Calculated properties

Y₂IrSe₅ (Pbam) by r2SCAN+rVV10 => unit cell volume 347.8 Å³, number of atoms in the cell 16
BaAuSeF (P4/nmm) by vdW-DF3-opt1 => unit cell volume 171.4 Å³, number of atoms in the cell 8